DFT results

When intermetallic ScRh₂Ag (P4/mmm) is calculated with DFT-PBEsol, the bulk resistivity at room temperature is 26.1 μΩ-cm. When lanthanum cadmium aluminum germanide (La₃CdAl₃Ge₂) (P6̄2m) is calculated with DFT-PBEsol (remark: doubtful), the bulk resistivity at room temperature is 101.1 μΩ-cm. We ran DFT-PBEsol on zirconium gold aluminum nitride (Zr₄AuAlN₂) (P6̄m2) and found that its bulk resistivity at room temperature is 51.4 μΩ-cm. When intermetallic Ta₃W (Immm) is calculated with PBEsol+SOC, the bulk resistivity at room temperature is 12.0 μΩ-cm. We ran DFT-r2SCAN on yttrium platinum germanide (YPt₃Ge) (P4mm) and found that its bulk resistivity at room temperature is 18.4 μΩ-cm. When lanthanum yttrium gallium silicide (LaYGa₂Si₂) (P3̄m1) is calculated with DFT-PBEsol, the bulk resistivity at room temperature is 26.0 μΩ-cm. When NbW2MoB4 (Amm2) is calculated with DFT-PBEsol, the bulk resistivity at room temperature is 14.4 μΩ-cm. When intermetallic BaAgSn (P4/nmm) is calculated with DFT-r2SCAN, the bulk resistivity at room temperature is 54.6 μΩ-cm. We ran DFT-r2SCAN on Ca2Pt3Cu (R-3m) and found that its bulk resistivity at room temperature is 18.9 μΩ-cm. We ran DFT-PBEsol on intermetallic CuAl₇ (Fm3̄m) and found that its bulk resistivity at room temperature is 6.6 μΩ-cm. We ran DFT-PBEsol on MnCoRhGe (F-43m) and found that its bulk resistivity at room temperature is 16.0 μΩ-cm. When V₅NbC₂N₄ (Amm2) is calculated with DFT-r2SCAN, the bulk resistivity at room temperature is 37.8 μΩ-cm. When calcium iridium arsenide (CaIrAs) (P2₁3) is calculated with DFT-r2SCAN, the bulk resistivity at room temperature is 43.5 μΩ-cm. We ran DFT-PBEsol on intermetallic HfIr₇ (Fm3̄m) and found that its bulk resistivity at room temperature is 8.7 μΩ-cm. When platinum monoboride (P3̄m1) is calculated with DFT-r2SCAN, the bulk resistivity at room temperature is 12.0 μΩ-cm. We ran DFT-r2SCAN on CeMg2Si2-type BaPd₂As₂ and found that its bulk resistivity at room temperature is 27.0 μΩ-cm.